Computed values

According to r2SCAN, BeGa2SiN4 (space group I-4) has a unit cell volume of 156.3 Å³ and a number of atoms in the cell of 16.
At the HSE06 level, BeAg2SnTe3Se (space group P1) shows a unit cell volume (Z = 1) of 230.6 Å³.
According to LDA, Cs2Pb2I2Cl3Br (space group Amm2) has a unit cell volume (20 atoms) of 731.2 Å³.
At the r2SCAN level, Ti4Zn3Al (space group Pmmm) shows a unit cell volume of 124.5 Å³ and a number of formula units Z of 1.
According to HSE06, Cd4SeS3 (space group P-43m) has a unit cell volume of 210.2 Å³ and a number of formula units Z of 1.
According to LDA, PdAgO2 (space group Pmmm) has a unit cell volume of 51.75 Å³, a number of atoms in the cell of 4 and a volume per atom of 12.94 Å³.
According to r²SCAN+rVV10, SrY2Te4 (space group P2/m) has a unit cell volume (Z = 1) of 254.5 Å³.
At the r²SCAN+rVV10 level, C30H30ClNO6S (space group P1) shows a unit cell volume of 675.5 Å³ and a number of atoms in the cell of 69.
At the r2SCAN level, RhPt5 (space group P4/mmm) shows a unit cell volume of 90.48 Å³, a number of formula units Z of 1 and a volume per atom of 15.08 Å³.
At the r2SCAN level, Ni7SiAs2P2 (space group I4/mmm) shows a unit cell volume (Z = 2) of 317.8 Å³ and a volume per atom of 13.24 Å³.
According to r2SCAN, double perovskite Ba2ZnWO6 has a unit cell volume of 536.8 Å³ and a number of atoms in the cell of 40.
According to r²SCAN+rVV10, Sr3Ta4O13 (space group P21) has a unit cell volume (Z = 4) of 1082 Å³.